Calculations on NiNb4C2S4 [P2/m] with r²SCAN yield an elastic constant (C11) of 283 GPa, an elastic constant (C12) of 72.6 GPa, an elastic constant (C13) of 76.9 GPa, an elastic constant (C22) of 288 GPa, an elastic constant (C23) of 83.1 GPa and an elastic constant (C33) of 200 GPa. Calculations on Pnma GeSe(100) on C2 BaTi2O5(10-1) with r2SCAN+rVV10 yield a work of separation of 0.860 J/m², a shortest distance across of 1.88 Å and an interface dipole of 1.33 eV. With r2SCAN+rVV10, we obtain for SiNF [Pmn21] a nearest neighbours (Si–F) of 1.59 Å and a nearest neighbours (Si–N) of 1.72 Å. With r²SCAN, we obtain for BaNiPdGe2 [I-4m2] a states at the Fermi level of 0.55 per eV per atom. Calculations on AgSnSb [F-43m] (+1.5% uniaxial strain along [001]) with r²SCAN yield an energy relative to the unstrained cell of 0.985 meV/atom and a uniaxial stress, positive in tension of 0.790 GPa. Calculations on the (112) surface of kesterite Cu2ZnGeS4 [I-4] (ending in 3 S (out of 4 S) over Cu2ZnGe, from the bulk band edges) with r²SCAN yield a surface ionization energy of 5.69 eV. With HSE, we obtain for a pair made of a Mg atom occupying a Zn lattice site and a vacancy on the In sublattice in InGaZnO4 (IGZO) [P2/m] (an ordered alloy) (remark: the host may rearrange around Mg_Zn–v_In(0); Mg_Zn–v_In can rearrange into a lower defect; the host may rearrange around v_In(0)) a binding energy (positive if they attract) (Mg_Zn(0) + v_In(0) → Mg_Zn–v_In(0)) of -0.25 eV. Calculations on Pt3Au [P4/mmm] with SevenNet-l3i5 (machine-learned potential) yield a volume of 16.3 Å³/atom. Calculations on a neutral vacancy on the O sublattice in La2Ni2O5 [C2/c] (site 8f at 0.23 0.04 0.98, O-rich) with r2SCAN+U yield a change of net moment of 0.0 μB. With r2SCAN+rVV10, we obtain for Ga4SbAs3 [P-43m] (at 300 K) a cubic forces at classical thermal displacements percent of harmonic of 17, a four phonon percent of heat carrying phonons scattering of 11 and a tunnelling percent of conductivity of 1. With r2SCAN+rVV10, we obtain for C6H10N2Na2O10S2Zn [P21/c] a bulk over shear modulus of 2.01, a longitudinal sound speed of 4.68 km/s, a transverse sound speed of 2.56 km/s, a mean sound speed of 2.85 km/s, a Debye temperature of 393 K and a minimum lattice thermal conductivity of 1.2 W/(m K). Calculations on V2WRu [P4/mmm] with r²SCAN yield an electrons per atom (filled shells, V 3d) of 3.8, a band centre from the Fermi level (filled shells, V 3d) of -2.40 eV, an electrons per atom (filled shells, W 5d) of 5.1, a band centre from the Fermi level (filled shells, W 5d) of -2.67 eV, an electrons per atom (filled shells, Ru 4d) of 7.3 and a band centre from the Fermi level (filled shells, Ru 4d) of -3.36 eV. With r²SCAN, we obtain for ZrGe5N8 [R-3m] a lowest optical phonon at the zone centre (negative if imaginary) of 86.08 cm⁻¹, a mean lattice thermal conductivity at 300 K of 9.665 W/(m K), a lattice thermal conductivity across the c axis at 300 K of 9.196 W/(m K) and a mean lattice thermal conductivity at 300 K with a single isotope of each element of 9.903 W/(m K). With vdW-DF3-opt1, we obtain for the (10-10) facet of BaMo3Se3 [P63/m] (7.7 Å film) (remark: doubtful: it includes the strain energy of another functional's geometry) a surface energy of 0.47 J/m2. With r2SCAN+rVV10, we obtain for C12H7CuN6O2 [P21] an electron density of states mass of 11 m_e, an effective density of conduction states at 300 K of 9e+20 per cm³, a distance to the next conduction band of 0.00 eV, a hole mass of 19 m_e, a hole density of states mass of 13 m_e and an effective density of valence states at 300 K of 1.1e+21 per cm³. Calculations on Ca2Al2O5 [Ima2] (at 300 K) with r²SCAN yield a lattice thermal conductivity (a) of 4.7 W/(m K), a lattice thermal conductivity (b) of 5.6 W/(m K) and a lattice thermal conductivity (c) of 6.3 W/(m K).